Q: What does DFT-r2SCAN give for TaRuPdPt in Pmmm?
A: The Bader volume averaged over Ta sites is 12.3 Å^3, the Bader volume averaged over Ru sites is 15.3 Å^3, the Bader volume averaged over Pd sites is 14.8 Å^3 and the Bader volume averaged over Pt sites is 17.6 Å^3.

Q: What does r2SCAN, from the Fermi surface give for beta-FeB in Pnma?
A: The average plasma frequency is 3.17 eV.

Task: estimate the DFT-PBEsol result for Pd7Cu in Fm-3m.
Answer: lowest q = 0 optical phonon frequency ν_opt (minus sign if imaginary) 98.35 cm^-1, λ_e-ph 0.282 and electron MFP at room temperature 8.635 nm

Task: estimate the DFT-r2SCAN result for Cu2MgO4 in R3m (300 K).
Answer: intragrain lattice thermal conductivity along a for a grain size of 100 nm 7.4 W/m-K, lattice contribution to the thermal conductivity along b within one grain of size 100 nm 7.4 W/m-K and phonon thermal conductivity in the c direction inside one 100 nm grain 6.6 W/m-K

Q: What does HISS give for NiTa3Nb2Ru6 in P4mm?
A: The calculated band-gap energy is 0.0 eV.

Q: What does DFT-r2SCAN give for Ba2Nb2TeO10 in Pbca?
A: The conduction-band density-of-states effective mass is 4.1 m0, the N_C (300 K) is 2.1e+20 cm⁻³, the gap to the next-higher conduction band is 0.00 eV, the effective mass of holes is 11 m0, the hole DOS mass m_dh is 14 m0 and the effective valence band density of states (300 K) is 1.3e+21 cm⁻³.

Task: estimate the r2SCAN+U result for rhodonite (manganese(II) metasilicate) in P-1 (600 K).
Answer: frequency at which the normalised accumulated lattice thermal conductivity for 100 nm crystallites reaches 50% 64 cm^-1 and frequency at which the normalised accumulated lattice thermal conductivity for 100 nm crystallites reaches 90% 508 cm^-1

Task: estimate the r2SCAN+rVV10 result for MnPdTe2 in R3m.
Answer: calculated bandgap in the monolayer limit 0.00 eV

Q: What does DFT-HSE06 give for Li3PaZr2S6 in C2/m?
A: The max abs(m) in Pa atomic spheres is 0.75 Bohr magnetons and the max abs(m) in Zr atomic spheres is 0.40 Bohr magnetons.

Q: What does DFT-r2SCAN give for Zr4In2N in I41/amd?
A: The formation energy per atom is -0.8 eV/atom.

Task: estimate the r2SCAN+U result for NiSc2GeO6 in R3.
Answer: minimum germanium–oxygen bond distance d_min 1.87 angstrom, minimum nickel–oxygen bond distance d_min 2.03 angstrom and minimum scandium–oxygen bond distance d_min 2.04 angstrom

Q: What does DFT-HSE06 give for GaNbVO6 in P42nm?
A: The max abs(m) in V atomic spheres is 0.81 Bohr magnetons.

Q: What does r2SCAN+rVV10 give for CuHg2GaSe4 in I-4?
A: The crystal density is 7.07 g/cm^3, the E_hull (compound itself excluded from the hull) is 10 meV/atom and the atomisation energy per atom is 2.83 eV/atom.

Q: What does r2SCAN+rVV10 give for Hf(10-11)/MgAl2O4(110) (remark: this method failed a lab check: work of separation)?
A: The W_sep is 2.10 J m⁻².

Task: estimate the DFT-r2SCAN result for SmAuAs2 in Cmce.
Answer: ⟨q_Bader⟩(Sm) 1.65 e, ⟨q_Bader⟩(Au) -0.29 e and ⟨q_Bader⟩(As) -0.68 e

Q: What does DFT-r2SCAN give for Ba2CoOsO6 in I4/mmm (remark: not the ground state)?
A: The magnetic moment is 0.5 μ_B/atom.